* intermetallic CoNi14Al (No. 38): DFT-r2SCAN plasma frequency 5.09 eV, r.m.s. Fermi speed 3.12 ×10⁵ m/s, product of resistivity and mean free path 8.35 ×10⁻¹⁶ Ω m², minimum plasma energy ħω_p 4.65 eV, ω_p,max 5.30 eV, resistivity × MFP along the best axis 7.21 ×10⁻¹⁶ Ω m²
* copper magnesium oxide (Cu2MgO4) (No. 13): Meep, on r2SCAN with the gap of HSE06 extinction ratio of the wire-grid polariser at a wavelength of 365 nm 8.2 dB, transmittance of the wire-grid polariser at a wavelength of 365 nm 82 %